First-principles data

1. KRh₂GeAs (Cmcm, #63): r2SCAN total spin moment per formula unit 0.00 μB
2. Fe₃Co₂Mn intermetallic (P3̄m1, #164): PBEsol total spin moment per formula unit 12.41 μB
3. TlPH₄I₄ (I4₁/a, #88): HSE06+D3 total spin moment per formula unit 0.00 μB
4. Li₆TlSn₈Br₂₄ (lithium thallium tin bromide) (P1̄, #2): HSEsol total spin moment per formula unit 0.00 μB
5. ZnC4O4N6H10Cl2 (P21/c): HSE06+D3 total spin moment per formula unit 0.00 μB
6. Sc3B4O (P-6m2): r2SCAN total spin moment per formula unit 0.00 μB
7. HgAl₂SiAs₄ (I4̄2m, #121): r2SCAN+rVV10 total spin moment per formula unit 0.00 μB
8. CoRu2Pd (P4/mmm): r2SCAN (remark: doubtful; another spin order may be lower) total spin moment per formula unit 2.80 μB
9. Mg₁₆OSe₈S₇ (I4̄2m, #121): r2SCANh total spin moment per formula unit 0.00 μB
10. RbCu₃Se₂ (rubidium copper selenide) (C2, #5): HSE06 total spin moment per formula unit 0.00 μB
11. CdSb2Br2 (R-3m): r2SCAN+rVV10 total spin moment per formula unit 0.00 μB
12. half-Heusler VNiSb: r2SCAN total spin moment per formula unit 2.00 μB
13. FeRu intermetallic (R3̄m, #166): LDA (remark: not the ground state) total spin moment per formula unit 0.00 μB
14. Li₂SrZr₂N₄ (lithium strontium zirconium nitride) (R3̄m, #166): HSE06 total spin moment per formula unit 0.00 μB
15. Y₂MgO (yttrium magnesium oxide) (R3̄m, #166): r2SCAN total spin moment per formula unit 0.00 μB
16. HgGa₄Sb₄Te (R3m, #160): r2SCAN total spin moment per formula unit 0.00 μB
17. Y₂NiSi₃ (yttrium nickel silicide) (P6/mmm, #191): PBE total spin moment per formula unit 0.00 μB
18. CoPt₃Ni₃ intermetallic (Imm2, #44): LDA (remark: another spin order may be lower) total spin moment per formula unit 4.78 μB
19. CsK2MnO4 (I-42m): r2SCAN (remark: other calculations of this phase find no net moment) total spin moment per formula unit 2.0 μB
20. Li₂MgBi intermetallic (F4̄3m, #216): r2SCAN (remark: the magnetic order is undecided) total spin moment per formula unit 0.79 μB
21. TiAl3-type Pd₃In (I4/mmm, #139): PBE total spin moment per formula unit 0.00 μB
22. Fe2AuF3 (Imm2): r2SCAN+U total spin moment per formula unit 0.00 μB
23. Ir2PtSn3 (P63/mcm): r2SCAN total spin moment per formula unit 0.00 μB
24. ZnGeN2 (C222): HSE06 total spin moment per formula unit 0.00 μB